First-principles data

Crystal & Space group & Case & Functional & Remark & Result \\
\hline
chalcopyrite MgGeAs$_2$ & - & antisite Ge on the As sublattice & DD-RSH-CAM & - & full width at half maximum of the emission band at 300 K for electron capture at charge 0 0.27 eV \\
YScO$_3$ & P6$_3$cm, #185 & Co-for-Sc substitution & r²SCAN with HSE06 band edges & - & full width at half maximum of the emission band at 300 K for electron capture at charge 0 0.63 eV \\
α-Mg$_2$V$_2$O$_7$ & - & Si-for-vanadium substitution, atomic position 4e: 0.19, 0.02, 0.81 & r²SCAN with HSE06 band edges & further charges may be stable & full width at half maximum of the emission band at 300 K for electron capture at charge 0 0.69 eV \\
cubic Y2O3 & Ia-3 & Na on Y's site, site 8a at 0 0 0 & r²SCAN with HSE06 band edges & further charges may be stable & full width at half maximum of the emission band at 300 K for electron capture at charge -1 0.64 eV \\
CdGa$_4$P$_4$S & R3m, #160 & O-for-P substitution, Wyckoff position 3a (0, 0, 0.05) & r²SCAN with HSE06 band edges & - & emission bandwidth at 300 K for hole capture by a center of charge 0 0.25 eV \\
scheelite LuNbO$_4$ & - & O vacancy & r²SCAN with HSE06 band edges & further charges may be stable & emission bandwidth at 300 K for hole capture by a center of charge +1 0.65 eV \\
zinc blende ZnSe & - & Fe-for-Zn substitution & r²SCAN with HSE06 band edges & - & full width at half maximum of the emission band at 300 K for electron capture at charge +1 0.26 eV \\
monazite-type SrSeO$_4$ & - & native Sr interstitial & r²SCAN with HSE06 band edges & further charges may be stable & emission bandwidth at 300 K for hole capture by a center of charge 0 0.73 eV \\
Lu2O3 & Ia-3 & O vacancy & DFT-HSE06 & - & emission bandwidth at 300 K for hole capture by a center of charge +1 0.60 eV \\
rhombohedral SmOF & - & native Sm interstitial & r²SCAN with HSE06 band edges & - & emission bandwidth at 300 K for hole capture by a center of charge +2 0.58 eV \\
ordered AgAlTe$_{0.5}$S$_{1.5}$ & C2, #5 & S vacancy, 4c (0.25, 0.29, 0.7) & r²SCAN with HSE06 band edges & - & emission bandwidth at 300 K for hole capture by a center of charge -1 0.31 eV \\
ZnGa$_2$GeN$_4$ & I$\bar{4}$2m, #121 & C-for-N substitution & r²SCAN with HSE06 band edges & - & full width at half maximum of the emission band at 300 K for electron capture at charge 0 0.46 eV \\
LiHo$_3$Ge$_2$O$_8$F$_2$ & C2/c, #15 & Cl-for-O substitution, Wyckoff position 8f (0.16, 0.43, 0.37) & r²SCAN with HSE06 band edges & - & emission bandwidth at 300 K for hole capture by a center of charge -1 0.76 eV \\
chalcopyrite LiAlTe$_2$ & - & Al vacancy & r²SCAN+rVV10 with HSE06 band edges & - & full width at half maximum of the emission band at 300 K for electron capture at charge -2 0.36 eV \\
Ba5Si2N6 & P212121 & Ba vacancy, site 4a at 0.17 0.74 0.23 & r²SCAN with HSE06 band edges & - & full width at half maximum of the emission band at 300 K for electron capture at charge -1 0.47 eV \\
dolomite (CaMg(CO$_3$)$_2$) & - & Li-for-Ca substitution & r²SCAN with HSE06 band edges & further charges may be stable & full width at half maximum of the emission band at 300 K for electron capture at charge 0 0.89 eV \\
Mg2SiO4 & P-3m1 & Mg vacancy, site 3f at 0.5 0 0.5 & r²SCAN with HSE06 band edges & - & full width at half maximum of the emission band at 300 K for electron capture at charge -1 0.81 eV \\
monoclinic Ga$_2$O$_3$ & - & Mg-for-Ga substitution, crystallographic site 4i, (x, y, z) = (0.34, 0, 0.19) & r²SCAN with HSE06 band edges & further charges may be stable & full width at half maximum of the emission band at 300 K for electron capture at charge 0 0.65 eV \\
ordered Mg$_{0.2}$Cd$_{0.8}$S & I$\bar{4}$, #82 & Mg vacancy & r²SCAN+rVV10 with HSE06 band edges & - & full width at half maximum of the emission band at 300 K for electron capture at charge -1 0.39 eV \\
BaBPO$_5$ & P3$_2$21, #154 & Ge-for-B substitution & r²SCAN with HSE06 band edges & further charges may be stable & emission bandwidth at 300 K for hole capture by a center of charge 0 0.98 eV \\
Mg4Sb2O9 & P-3c1 & F on O's site, site 12g at 0.03 0.35 0.91 & r²SCAN with HSE06 band edges & - & emission bandwidth at 300 K for hole capture by a center of charge 0 0.79 eV \\
Ba3MgTa2O9 & P-3m1 & Ti on Ta's site & r²SCAN with HSE06 band edges & - & full width at half maximum of the emission band at 300 K for electron capture at charge 0 0.69 eV \\
scheelite-type SrCrO$_4$ & - & Y-for-Sr substitution & r²SCAN with HSE06 band edges & further charges may be stable & emission bandwidth at 300 K for hole capture by a center of charge 0 0.64 eV \\
CaY$_2$S$_4$ & Pnma, #62 & Y vacancy, 4c (0.39, 0.25, 0.92) & r²SCAN with HSE06 band edges & further charges may be stable & full width at half maximum of the emission band at 300 K for electron capture at charge -2 0.45 eV \\